Computed values

| Crystal | Space group | Functional | Remark | Result |
|---|---|---|---|---|
| RuZnGa2 | P4/mmm | r²SCAN | doubtful: it relaxed to a cell whose proportions differ from the given one's by over 8% | unit cell volume 55.81 Å³; number of formula units Z 1; volume per atom 13.95 Å³ |
| antimony triazide (Sb(N₃)₃) | R-3, no. 148 | r2SCAN+rVV10 | - | unit cell volume (hexagonal axes) 841.2 Å³; number of atoms in the cell 60 |
| MoSn₂Ta₄Ti | P-4m2, no. 115 | r2SCAN+rVV10 | - | unit cell volume 143.0 Å³; number of formula units Z 1; volume per atom 17.88 Å³ |
| AlNZn | Cmc2₁, no. 36 | r²SCAN | - | unit cell volume (156 atoms) 1894 Å³ |
| Ru3Ir | P-6m2 | r²SCAN | - | unit cell volume (Z = 1) 54.66 Å³ |
| Co₃Ni₄ | I4/mmm, no. 139 | r²SCAN | - | unit cell volume 148.3 Å³; number of atoms in the cell 14 |
| HgSeSn | Cmme, no. 67 | PET-OMAD-S (machine-learned potential) | - | unit cell volume 310.3 Å³; number of formula units Z 4; volume per atom 25.85 Å³ |
| TaTi2Ni6Al3 | Immm | HSE06 | - | unit cell volume (24 atoms) 304.3 Å³ |
| scandium oxychloride (ScOCl) | Pmmn, no. 59 | r2SCAN+rVV10 | - | unit cell volume (Z = 2) 110.4 Å³ |
| WCrSi4 | Cmmm | LDA | - | unit cell volume (12 atoms) 149.5 Å³ |
| AuCuSn₆ | R-3, no. 148 | HISS | - | unit cell volume (hexagonal axes, 24 atoms) 579.9 Å³ |
| Ge₃La₂Ni₄Si | Amm2, no. 38 | PBEsol | - | unit cell volume 332.5 Å³; number of formula units Z 2; volume per atom 16.63 Å³ |
| manganese germanium nitride (MnGeN₂) | P6₃/mmc, no. 194 | HSE06 | - | unit cell volume 85.12 Å³; number of formula units Z 2 |
| rock salt scandium monoselenide | - | LDA | - | unit cell volume 153.1 Å³; number of atoms in the cell 8 |
| ClCs₄F₂I | P4/mbm, no. 127 | PBEsol | - | unit cell volume 567.6 Å³; number of formula units Z 2 |
| MgAl2Te4 | Aem2 | r2SCAN+rVV10 | - | unit cell volume (Z = 4) 900.8 Å³ |
| TlNbI6 | R-3 | r2SCAN+rVV10 | - | unit cell volume (hexagonal axes, 24 atoms) 968.2 Å³; volume per atom 40.34 Å³ |
| CdMnTe₂ | Pmm2, no. 25 | MACE-MPA-0 (machine-learned potential) | not the ground state | unit cell volume (Z = 3) 418.2 Å³ |
| GaInP₂ | P3m1, no. 156 | GFN1-xTB (tight binding) | - | unit cell volume 96.46 Å³; number of formula units Z 1 |
| spinel MgS₄Y₂ | - | PBEsol | - | unit cell volume 1348 Å³; number of formula units Z 8; volume per atom 24.06 Å³ |
| Sn₃SrTe₄ | R-3m, no. 166 | r2SCAN+rVV10 | - | unit cell volume (hexagonal axes, 24 atoms) 799.2 Å³ |
| Cl₇CsTi₂ | I4₁/amd, no. 141 | r2SCAN+U+rVV10 | - | unit cell volume 1031 Å³; number of atoms in the cell 40 |
| Ni2NbAl | Fm-3m | RPBE | - | unit cell volume 219.8 Å³; number of formula units Z 4 |
| CaBe2As2 | P-3m1 | HSE06 | - | unit cell volume (Z = 1) 88.05 Å³; volume per atom 17.61 Å³ |
| Be₂CdHgTe₄ | I-4, no. 82 | MACE-MPA-0+D3(BJ) (machine-learned potential) | - | unit cell volume 444.9 Å³; number of formula units Z 2 |
| AlGaHgSc | Pmmm, no. 47 | r2SCAN+SOC | - | unit cell volume 73.00 Å³; number of atoms in the cell 4; volume per atom 18.25 Å³ |
| LuMg₂O₆Ta | R3, no. 146 | r²SCAN | - | unit cell volume (hexagonal axes) 342.9 Å³; number of atoms in the cell 30 |
| Ba₂CrMgO₆ | P4/mmm, no. 123 | PBEsol | - | unit cell volume 126.2 Å³; number of atoms in the cell 10 |
| Mn2Au3Si | P21/m | r²SCAN | - | unit cell volume (Z = 12) 1240 Å³ |
| triuranium silicide (U₃Si) | Cmcm, no. 63 | PBE | - | unit cell volume (16 atoms) 313.6 Å³; volume per atom 19.60 Å³ |
| As₂GaIn₂Sb | P1, no. 1 | r2SCAN+D3(BJ) | - | unit cell volume 168.7 Å³; number of formula units Z 1 |
| As₄Ba₃Cd₂Cu₂ | P-3m1, no. 164 | MACE-MPA-0 (machine-learned potential) | - | unit cell volume (Z = 1) 296.5 Å³ |